{"formula": "CuMg₃S₃Se", "sg": "Cm, #8", "xc": "DFT-LDA", "DOS near E_F (about ±0.2 eV) [states/eV per atom]": 0.482}
{"formula": "YCu2Sn", "sg": "I4/mmm", "case": "on the lattice of YRh2Sn", "xc": "hybrid DFT (HSE06)", "DOS near E_F (about ±0.2 eV) [states/eV per atom]": 0.259, "mean magnitude of the group velocity on the Fermi surface [10⁵ m/s]": 8.630}
{"formula": "Sn3CdS4", "sg": "Pm-3m", "case": "on the lattice of Sn3ZnS4", "xc": "DFT (PBEsol)", "DOS near E_F (about ±0.2 eV) [states/eV per atom]": 0.162, "polycrystalline shear modulus in the Voigt-Reuss-Hill approximation [GPa]": 28.85, "Hill-averaged Young's modulus [GPa]": 76.74, "elastic stiffness c11 [GPa]": 169.2, "elastic stiffness c12 [GPa]": 28.11, "elastic stiffness c44 [GPa]": 14.25}
{"formula": "Co₂Ni₈Pt", "sg": "C2/m, #12", "case": "(0 0 1) surface, 5.4-Å-thick slab", "xc": "vdW-DF-C09", "DOS near E_F (about ±0.2 eV) [states/eV per atom]": 1.490, "spin polarization ratio near the Fermi energy [%]": -70.87, "largest atomic spin magnetic moment [Bohr magnetons]": 1.968}
{"formula": "Heusler CuNi₂Sn", "xc": "WC", "DOS near E_F (about ±0.2 eV) [states/eV per atom]": 0.543, "mean magnitude of the group velocity on the Fermi surface [10⁵ m/s]": 6.192}
{"formula": "Nb₃Rh", "sg": "Fm3̄m, #225", "xc": "DFT (r2SCAN)", "DOS near E_F (about ±0.2 eV) [states/eV per atom]": 0.632, "polycrystalline shear modulus in the Voigt-Reuss-Hill approximation [GPa]": 84.19, "Hill-averaged Young's modulus [GPa]": 222.6, "relative energy vs. the Pm3̄n polymorph [meV per atom]": 79.91, "Poisson's ratio (Hill)": 0.322, "polycrystalline longitudinal elastic wave velocity v_l [km/s]": 5.816}
{"formula": "S₂Se₂VZr", "sg": "P2/m, #10", "xc": "TASK", "DOS near E_F (about ±0.2 eV) [states/eV per atom]": 0.363, "spin polarization ratio near the Fermi energy [%]": 82.38, "largest atomic spin magnetic moment [Bohr magnetons]": 1.556}
{"formula": "Co₆SbSi", "sg": "P4/mmm, #123", "xc": "DFT (PBEsol)", "DOS near E_F (about ±0.2 eV) [states/eV per atom]": 1.414, "spin polarization ratio near the Fermi energy [%]": -34.01, "largest atomic spin magnetic moment [Bohr magnetons]": 0.588}
{"formula": "vanadium diarsenide", "sg": "P6₄22, #181", "xc": "hybrid DFT (HSE06)", "DOS near E_F (about ±0.2 eV) [states/eV per atom]": 0.440}
{"formula": "Co₂Ge₃Hf₃W", "sg": "Amm2, #38", "xc": "DFT (r2SCAN)", "DOS near E_F (about ±0.2 eV) [states/eV per atom]": 0.504, "polycrystalline shear modulus in the Voigt-Reuss-Hill approximation [GPa]": 97.32, "Hill-averaged Young's modulus [GPa]": 248.6, "Poisson's ratio (Hill)": 0.277, "polycrystalline longitudinal elastic wave velocity v_l [km/s]": 5.037, "polycrystalline transverse sound velocity [km/s]": 2.796}
{"formula": "ordered In₀.₅Al₀.₅", "sg": "Cmcm, #63", "xc": "DFT (r2SCAN)", "remark": "doubtful", "DOS near E_F (about ±0.2 eV) [states/eV per atom]": 0.374}
{"formula": "AlCo₄Ti₅", "sg": "P4/mmm, #123", "case": "(1 1 0) surface, 4.1-Å-thick slab", "xc": "DFT (r2SCAN)", "remark": "doubtful", "DOS near E_F (about ±0.2 eV) [states/eV per atom]": 0.640, "spin polarization ratio near the Fermi energy [%]": -0.84, "largest atomic spin magnetic moment [Bohr magnetons]": 1.241}
{"formula": "TaNbN2", "sg": "P-3m1", "case": "+1.5% biaxial strain in the (11-20) plane, other dimensions held", "xc": "MS-B86bl", "DOS near E_F (about ±0.2 eV) [states/eV per atom]": 0.249, "energy relative to the unstrained structure [meV per atom]": 10.96, "mean in-plane stress σ_∥ (positive = tensile) [GPa]": 11.19}
{"formula": "MoIr2Co", "sg": "Ama2", "case": "+1% uniaxial strain along [100]", "xc": "DFT (r2SCAN)", "DOS near E_F (about ±0.2 eV) [states/eV per atom]": 0.536, "spin polarization ratio near the Fermi energy [%]": 2.00, "largest atomic spin magnetic moment [Bohr magnetons]": 1.589, "energy relative to the unstrained structure [meV per atom]": 2.017, "tension-positive uniaxial stress [GPa]": 4.803}
{"formula": "CoGe₄Mn₂RuY₂", "sg": "C222, #21", "xc": "MVS", "DOS near E_F (about ±0.2 eV) [states/eV per atom]": 0.522, "spin polarization ratio near the Fermi energy [%]": -25.16, "largest atomic spin magnetic moment [Bohr magnetons]": 3.576}
{"formula": "AlNZr₂", "sg": "R3m, #160", "xc": "LAK", "DOS near E_F (about ±0.2 eV) [states/eV per atom]": 0.378, "mean magnitude of the group velocity on the Fermi surface [10⁵ m/s]": 4.880}
{"formula": "Ag₂GaSr", "sg": "R3̄m, #166", "case": "uniaxially strained by -1.6% along [11̄00]", "xc": "OFR2", "DOS near E_F (about ±0.2 eV) [states/eV per atom]": 0.489, "mean magnitude of the group velocity on the Fermi surface [10⁵ m/s]": 6.863}
{"formula": "InMgPd₂", "sg": "Fm3̄m, #225", "xc": "DFT-LDA", "DOS near E_F (about ±0.2 eV) [states/eV per atom]": 0.370, "mean magnitude of the group velocity on the Fermi surface [10⁵ m/s]": 9.630}
{"formula": "ordered Ta₀.₅Nb₀.₅Co₃", "sg": "Fm3̄m, #225", "case": "(110)-plane biaxial strain: +2%", "xc": "r2SCAN+rVV10", "DOS near E_F (about ±0.2 eV) [states/eV per atom]": 0.740, "energy relative to the unstrained structure [meV per atom]": 15.69, "mean in-plane stress σ_∥ (positive = tensile) [GPa]": 10.39}
{"formula": "ScNi2", "sg": "Fd-3m", "xc": "optPBE-vdW", "DOS near E_F (about ±0.2 eV) [states/eV per atom]": 0.749, "polycrystalline shear modulus in the Voigt-Reuss-Hill approximation [GPa]": 58.03, "Hill-averaged Young's modulus [GPa]": 152.8, "elastic stiffness c11 [GPa]": 194.1, "elastic stiffness c12 [GPa]": 111.1, "elastic stiffness c44 [GPa]": 72.63}
{"formula": "C₄GeSi₃Sn₂", "sg": "R3m, #160", "xc": "optB88-vdW", "DOS near E_F (about ±0.2 eV) [states/eV per atom]": 0.115}
{"formula": "Co₃CuTi₄", "sg": "Pmmm, #47", "case": "under +1.5% shear between [100] and [010]", "xc": "DFT (PBEsol)", "DOS near E_F (about ±0.2 eV) [states/eV per atom]": 1.078, "spin polarization ratio near the Fermi energy [%]": 6.98, "largest atomic spin magnetic moment [Bohr magnetons]": 0.361, "energy relative to the unstrained structure [meV per atom]": 0.622, "τ_shear [GPa]": 1.014}
{"formula": "Hf₂InMo", "sg": "P4/mmm, #123", "case": "at 4 GPa", "xc": "optB86b-vdW", "DOS near E_F (about ±0.2 eV) [states/eV per atom]": 0.555, "mean magnitude of the group velocity on the Fermi surface [10⁵ m/s]": 4.301}
{"formula": "rock salt indium monotelluride", "case": "uniaxial strain ∥ [111]: -3%, transverse dimensions constant", "xc": "HISS", "DOS near E_F (about ±0.2 eV) [states/eV per atom]": 0.420, "mean magnitude of the group velocity on the Fermi surface [10⁵ m/s]": 10.54, "energy relative to the unstrained structure [meV per atom]": 6.003, "tension-positive uniaxial stress [GPa]": -1.938}
{"formula": "CGeSi₂", "sg": "C2/m, #12", "case": "(0 1 0) surface, 7.0-Å-thick slab", "xc": "DFT (PBEsol)", "DOS near E_F (about ±0.2 eV) [states/eV per atom]": 0.141}
{"formula": "C₃SiTiV", "sg": "P3m1, #156", "case": "at 1.5 GPa", "xc": "r2SCAN+D3(BJ)-ATM", "DOS near E_F (about ±0.2 eV) [states/eV per atom]": 0.394}
{"formula": "Hf4AsGaN2", "sg": "P-6m2", "xc": "DFT-LDA", "DOS near E_F (about ±0.2 eV) [states/eV per atom]": 0.320}
{"formula": "Cu₄RhZn", "sg": "F4̄3m, #216", "xc": "hybrid DFT (HSE06)", "DOS near E_F (about ±0.2 eV) [states/eV per atom]": 0.368, "polycrystalline shear modulus in the Voigt-Reuss-Hill approximation [GPa]": 46.93, "Hill-averaged Young's modulus [GPa]": 126.7, "elastic stiffness c11 [GPa]": 191.5, "elastic stiffness c12 [GPa]": 114.9, "elastic stiffness c44 [GPa]": 53.76}
{"formula": "Ga₂LaPdSi", "sg": "Imm2, #44", "xc": "v2-sregTM", "DOS near E_F (about ±0.2 eV) [states/eV per atom]": 0.258}
{"formula": "As₂BaTi", "sg": "P6₃/mmc, #194", "case": "(0001)-plane biaxial strain: +1.2%", "xc": "MS2", "DOS near E_F (about ±0.2 eV) [states/eV per atom]": 0.250}
{"formula": "BaLa₂RuY", "sg": "P4/mmm, #123", "xc": "hybrid DFT (HSE06)", "DOS near E_F (about ±0.2 eV) [states/eV per atom]": 0.828}
{"formula": "Fe₄ReV", "sg": "F4̄3m, #216", "case": "(001)-plane biaxial strain: -2%", "xc": "DFT (r2SCAN)", "remark": "doubtful", "DOS near E_F (about ±0.2 eV) [states/eV per atom]": 1.017, "spin polarization ratio near the Fermi energy [%]": -35.12, "largest atomic spin magnetic moment [Bohr magnetons]": 2.367, "M_orb for the most magnetic atomic species [Bohr magnetons]": 0.092, "energy relative to the unstrained structure [meV per atom]": 8.475, "mean in-plane stress σ_∥ (positive = tensile) [GPa]": -4.147}